Simulation summary

Formula & Symmetry & Method & E_form [eV atom⁻¹] \\
\hline
LaPtSn & P-62m & r²SCAN & -1.2 \\